crystal  symmetry  system  method  result
NaLaTe2  R-3m  -  DD-r2SCANH  calculated band gap E$_{g}$ 2.54 eV
Tl3ZrSb3S8  R-3m  -  r2SCAN+rVV10  ∂E$_{g}$/∂p -17.0 meV/GPa; calculated V(dE_g/dV) 0.75 eV; calculated slope of the minimum direct gap vs. ln(V/V$_{0}$) 3.30 eV; bulk modulus (K) 43.7 GPa
MnFeRh4Ga2  P4/mmm  -  DFT-r2SCAN  volume-specific absorption cross-section σ$_{abs}$/V of a small sphere in H₂O (400–700 nm) 11 μm²/μm³; volume-specific absorption cross-section σ$_{abs}$/V of a small sphere in H₂O (700–1350 nm) 4.1 μm²/μm³
Zn$_{2}$IrSi  P6$_{3}$/mmc  -  DFT-r2SCAN  K$_{0}$ 167 GPa
RbLi2Be2F7  P21/c  -  DFT-r2SCAN  E_above_hull 0.0 meV atom⁻¹; cohesive energy 4.84 eV per atom; ρ$_{calc}$ 2.78 g/cm3
Cu$_{2}$AgPS$_{4}$  Pmn2$_{1}$  S 2p core-level photoemission, reference: 2H-TaS2, in space group 194  DFT-r2SCAN  binding energy relative to the valence band maximum 162.47 eV; shift in binding energy 1.66 eV; initial-state shift 1.13 eV; BE shift due to core-hole screening 0.53 eV
Pt(110) (Fm$\bar{3}$m)/Mo$_{2}$N(100) (I4$_{1}$/amd) junction, coincidence cell 2  -  -  r2SCAN+rVV10  work of separation per unit area 4.28 J m⁻²; smallest cross-interface atomic separation 2.49 Å; Φ(Pt) − Φ(Mo$_{2}$N) 1.39 eV
C$_{22}$H$_{24}$CuN$_{6}$O$_{10}$  P$\bar{1}$  -  r2SCAN+rVV10  m$_{h}$* (7° from b) 16 mₑ
Ca2AlRhO6  C2/m  -  DFT-r2SCAN  D(E$_{F}$) 0.32 per eV per atom
MoCdTl$_{2}$F$_{6}$  Fm$\bar{3}$m  -  r2SCAN+U  minimum Mo–F interatomic distance 2.08 Å; minimum Cd–F interatomic distance 2.35 Å; minimum Tl–F interatomic distance 3.13 Å
WTh$_{2}$SiN$_{6}$  R$\bar{3}$  -  DFT-HSE06  calculated band gap E$_{g}$ 1.55 eV
Au$_{3}$Ag$_{2}$  C2/m  -  DFT-r2SCAN  D(E$_{F}$) with spin-orbit interaction 0.25 per eV per atom